DFT results

* Ag3VO4 (silver orthovanadate) in Pnma, orthorhombic: HSEsol volume of the conventional unit cell (Z = 4) 476.8 Å³